DFT results

Y3Au4Zn2 (Amm2) | r2SCAN | real part of the dielectric function at 633 nm 2.4 | imaginary part of the relative permittivity at 633 nm 15
monoclinic barium gallate (Cc, No. 9), electrons | r2SCAN + SOC | S (900 K, doping 1e+18 cm⁻³) -518 μV/K | S (900 K, doping 1e+19 cm⁻³) -321 μV/K | S (900 K, doping 1e+20 cm⁻³) -143 μV/K
monoclinic MoO2 (P21/c) | AM05 | net magnetization 0.0 μ_B/atom
rhombohedral H4SnNI3 (R3, No. 146) | LAK | formation energy -0.6 eV per atom